DFT results

Formula  Space group  Functional  Result
ScLiSi₂O₆ pyroxene  C2/c  DFT-r2SCAN  average Bader charge of Li 0.91 e; average Bader charge of Sc 2.15 e; average Bader charge of Si 3.34 e; average Bader charge of O -1.62 e
NiCu₂AsO₆  C2/c  r2SCAN+U  average Bader charge of Cu 1.26 e; average Bader charge of Ni 1.45 e; average Bader charge of As 2.79 e; average Bader charge of O -1.13 e
Ca2AuZn2  C2/m  DFT-r2SCAN  average Bader charge of Ca 1.36 e; average Bader charge of Au -1.46 e; average Bader charge of Zn -0.63 e
Sr2Au15Sn2  R-3m  DFT-r2SCAN  average Bader charge of Sr 1.51 e; average Bader charge of Au -0.26 e; average Bader charge of Sn 0.44 e
vanadium nickel silicide (V₂Ni₉Si)  P4/mmm  DFT-r2SCAN  average Bader charge of V 1.15 e; average Bader charge of Ni -0.30 e; average Bader charge of Si 0.35 e
Mg₄Ag₅Ga₂ intermetallic  C2/m  DFT-r2SCAN  average Bader charge of Mg 1.55 e; average Bader charge of Ag -0.99 e; average Bader charge of Ga -0.61 e
Cu₂PtGa intermetallic  Pmmn  DFT-r2SCAN  average Bader charge of Cu 0.15 e; average Bader charge of Pt -0.91 e; average Bader charge of Ga 0.62 e
Y5Al2Bi2  Cmce  r2SCAN+rVV10  average Bader charge of Y 1.51 e; average Bader charge of Al -1.98 e; average Bader charge of Bi -1.81 e